Calculated properties

Crystal; Space group; Method; Density of states within about 0.4 eV of the Fermi energy [states/eV per atom]
Sc2Hf2Zr; R-3m, no. 166; HSE06 hybrid DFT; 1.119